Calculated properties

MgNiO2 (R-3m) (temperature: 300) was studied in r²SCAN+U, where its share of the heat-carrying phonons' scattering that is by four-phonon collisions at 300 K by the Boltzmann equation in r2SCAN+U equals 6.0 %, its free path beyond which half of the heat is carried at 300 K by the Boltzmann equation in r2SCAN+U equals 47.1 nm and its rise in the lattice thermal conductivity in r2SCAN+U at 300 K with one isotope of each element equals 6.1 %.